Simulation summary

1. NbPt6Zn (Cmmm): PBEsol unit-cell volume (Z = 6) 717.6 Å³, volume per atom 14.95 Å³
2. HgLu₂Rh (#123): r2SCAN unit cell volume 84.60 Å³, number of atoms in the cell 4, volume per atom 21.15 Å³
3. MgZrN2 (Pnma): r2SCAN cell volume V (16 atoms) 212.5 Å³
4. Cd2SSe (R-3m): PET-MAD-S 1.6 (machine-learned potential) volume of the unit cell (hexagonal axes) 258.3 Å³, number of formula units Z 3